Computed values

Compound  Symmetry  Theory  Atomic volume [Å³ per atom]
PtV26N27  P-6m2  r2SCAN  8.6